{"formula": "Sc2GeTe4", "sg": "C2/m", "case": "Mg_{Sc}", "xc": "r²SCAN+rVV10 with HSE06 band edges", "acceptor ionization energy (0/-) [eV]": 0.00, "acceptor level (0/-) below E_c [eV]": 0.80}
{"formula": "BaGeO3", "sg": "P2_12_12_1", "case": "K_{Ba}", "xc": "DD-RSH-CAM", "donor level (+/0) above E_v [eV]": 1.94, "donor ionization energy (+/0) [eV]": 5.69, "acceptor ionization energy (0/-) [eV]": 2.56, "acceptor level (0/-) below E_c [eV]": 5.07}
{"formula": "LaAgOS", "sg": "P4/nmm", "case": "F_{O}", "xc": "r²SCAN with HSE06 band edges", "remark": "The perfect crystal gains by a distortion that a defect or a carrier set off in another calculation, so it is probably unstable at 0 K, and these numbers are for the undistorted form", "donor level (+/0) above E_v [eV]": 2.37, "donor ionization energy (+/0) [eV]": 0.01}
{"formula": "LiMg2RuH7", "sg": "P6_3/mmc", "case": "Ru_{i}", "xc": "hybrid DFT (HSE06)", "transition level (4+/2+) above E_v [eV]": 1.86, "transition level (4+/2+) below E_c [eV]": 2.68, "double donor level (2+/+) above E_v [eV]": 2.72, "double donor level (2+/+) below E_c [eV]": 1.82, "donor level (+/0) above E_v [eV]": 3.34, "donor ionization energy (+/0) [eV]": 1.20}
{"formula": "hexagonal GaN", "case": "nearest-neighbor Cd_{Ga}–Li_{Ga} pair", "xc": "DFT (r2SCAN)", "triple acceptor level (2-/3-) above E_v [eV]": 1.54}
{"formula": "TaI2Cl3", "sg": "P-1", "case": "V_{Cl}, crystallographic site 2i, (x, y, z) = (0.27, 0.0, 0.25)", "xc": "hybrid DFT (HSE06)", "remark": "further charges may be stable", "donor level (+/0) above E_v [eV]": 1.58, "donor ionization energy (+/0) [eV]": 0.86}
{"formula": "MgSnP2", "sg": "I-42d", "case": "H_{i}", "xc": "DD-RSH-CAM", "transition level (+/-) above E_v [eV]": 1.67, "transition level (+/-) below E_c [eV]": 0.58}
{"formula": "CsRb2CdH5", "sg": "I4/mcm", "case": "In_{Cd}", "xc": "r²SCAN with HSE06 band edges", "donor level (+/0) above E_v [eV]": 2.75, "donor ionization energy (+/0) [eV]": 1.04, "acceptor ionization energy (0/-) [eV]": 2.82, "acceptor level (0/-) below E_c [eV]": 0.96}
{"formula": "Ag2InBS4", "sg": "I-4", "case": "V_{In}", "xc": "r²SCAN with HSE06 band edges", "transition level (-/3-) above E_v [eV]": 1.18, "transition level (-/3-) below E_c [eV]": 0.97}
{"formula": "Ba2ScSbO6", "sg": "Fm-3m", "case": "interstitial H", "xc": "hybrid DFT (HSE06)", "transition level (+/-) above E_v [eV]": 4.13, "transition level (+/-) below E_c [eV]": 1.22}
{"formula": "wurtzite AlN", "sg": "P6_3mc", "case": "nearest-neighbor Li_{Al}–O_{N} pair", "xc": "PBE0", "donor level (+/0) above E_v [eV]": 0.90, "acceptor ionization energy (0/-) [eV]": 1.61}
{"formula": "Na4CdU3N8", "sg": "R-3m", "case": "Cd vacancy", "xc": "hybrid DFT (HSE06)", "remark": "further charges may be stable", "transition level (+/2-) above E_v [eV]": 0.82, "transition level (+/2-) below E_c [eV]": 1.45}